First-principles data

| Formula | Space group | Theory | Remark | Lowest zone-center optical phonon frequency (negative if imaginary) [cm⁻¹] |
|---|---|---|---|---|
| Au1 B2 Ir2 Sc1 | Cmmm | DFT-PBEsol | - | -47.64 |
| CaMgPd2Ga2 | P-3m1 | GAM | doubtful: it relaxed to a cell whose proportions differ from the given one's by over 8% | 54.13 |
| C1 Hf2 N4 | P-3m1 | PET-MAD-S 1.6 (machine-learned potential) | - | 114.5 |
| Ca1 Cl6 Cs2 Ge1 | Fm-3m | DFT-HSE06 | - | 13.46 |